First-principles data

1. AgZnGaS3 (space group Cm): r²SCAN+rVV10 magnetic moment 0.00 μB per formula unit
2. VTe2 (vanadium ditelluride) (space group R3m): DFT (LDA) magnetic moment 0.48 μB per formula unit
3. Y6MnGe2S14 (space group P3): DFT (r2SCAN) magnetic moment 0.00 μB per formula unit
4. CsSH (cesium hydrosulfide) (space group Pnma): DFT (r2SCAN) magnetic moment 0.00 μB per formula unit
5. Y2N (space group R-3m): DFT (r2SCAN) magnetic moment 0.00 μB per formula unit
6. rosiaite-type nickel antimonate: PBEsol+SOC (remark: other calculations of this phase find no net moment) magnetic moment 2.00 μB per formula unit
7. ScZrTi2As2 (space group I4mm): DFT (r2SCAN) magnetic moment 0.00 μB per formula unit
8. Y2Br2Cl (space group C2/m): HSE06+D3 magnetic moment 0.00 μB per formula unit
9. PrRuGe (space group P4/nmm): DFT (PBEsol) (remark: other calculations of this phase find no net moment) magnetic moment 2.24 μB per formula unit
10. Ga4As3P (space group P-43m): r²SCAN+rVV10 magnetic moment 0.00 μB per formula unit
11. KAgReBr3Cl3 (space group P1): hybrid DFT (HSE06) (remark: another spin order may be lower) magnetic moment 3.00 μB per formula unit
12. LiNiFe4O8 (space group C2/m): r²SCAN+U magnetic moment 1.00 μB per formula unit
13. ZnMo3S4 (space group P1): DFT (r2SCAN) magnetic moment 0.00 μB per formula unit
14. BeGeN2 (space group Pna21): hybrid DFT (HSE06) magnetic moment 0.00 μB per formula unit
15. Cs2MgAuAs (space group P63/mmc): DFT (r2SCAN) magnetic moment 0.00 μB per formula unit
16. MnFePt6 (space group P4/mmm): DFT (PBE) magnetic moment 8.85 μB per formula unit
17. Rh2FeGa (space group P21): DFT (r2SCAN) magnetic moment 4.30 μB per formula unit
18. PbRuO3 (space group I4/mcm): WC (remark: another spin order may be lower) magnetic moment 1.20 μB per formula unit
19. layered LCO: r²SCAN+rVV10 magnetic moment 0.00 μB per formula unit
20. NaHTe (space group P21/m): r²SCAN+rVV10 magnetic moment 0.00 μB per formula unit
21. ThCr2Si2-type LaCo2P2: DFT (LDA) (remark: other calculations of this phase find no net moment) magnetic moment 0.88 μB per formula unit
22. FeCoB2 (space group Pmc21): DFT (PBEsol) (remark: other calculations of this phase find no net moment) magnetic moment 1.03 μB per formula unit
23. beta-copper(II) pyrophosphate: DFT (r2SCAN) (remark: other calculations of this phase find no net moment) magnetic moment 2.00 μB per formula unit
24. Ba23Sr6ZnO30 (space group P1): PBE0 magnetic moment 0.00 μB per formula unit